First-principles data

Ga2Cu2TeS3 (11-1) (C2) (terminated by CuGaTeS over Cu, from the bulk band edges) was studied in DFT-HSE06, where its CBM depth below vacuum equals 3.82 eV.
Within r2SCAN+U, Co4Ag3SrO12 (Im-3) is found to have a L* value of 67, an a* value of -4, a b* of 4 and a C* (CIELAB color) of 6.
TaTlOBr2Cl2 (C2) was studied in r2SCAN+rVV10, where its E_f equals -1.66 eV/atom.
A-site-ordered perovskite Ru4Cu3SrO12 was studied in DFT-r2SCAN, where its average phonon frequency ⟨ω⟩ equals 352 cm⁻¹, its Debye temperature from the mean lattice vibrational frequency equals 675 K, its largest phonon band gap equals 23 cm⁻¹, its ZPE equals 65.5 meV atom⁻¹ and its specific heat capacity at constant volume c_V (T = 298 K) equals 0.441 J/g·K.
Au2AgPd6 (C2/m) was studied in DFT-r2SCAN, where its unscreened Drude plasma frequency ħω_p equals 4.58 eV, its lowest of the three principal unscreened plasma energies equals 4.17 eV, its −ε_1/ε_2 at 633 nm equals 0.61, its solar absorptance α_s (opaque) equals 31 %, its daylight transmission at 10 nm thickness equals 27 % and its width of the hyperbolic frequency range equals 0.00 eV.
Within DFT-r2SCAN, Ir12Hf3Sc (P4/mmm) is found to have a shortest Hf–Ir bond length of 2.78 Å, a closest Ir–Ir contact distance of 2.78 Å and a shortest Sc–Ir bond length of 2.78 Å.
PbNa2O3 (C2/m) was studied in r2SCAN shifted to the HSE06 gap, where its refractive index n (λ → ∞) equals 1.99, its ε_∞ equals 3.95, its refractive index at a wavelength of 589 nm equals 2.09, its static electronic birefringence equals 0.065, its birefringence value (Δn) at λ = 589 nm equals 0.073 and its direct-transition absorption onset at α = 1 × 10⁴ cm⁻¹ equals 2.87 eV.
Within DFT-PBEsol, TlK2Br3 (Immm) (remark: doubtful) is found to have a direction-averaged hole mass m_h (harmonic mean) of 0.839 m0.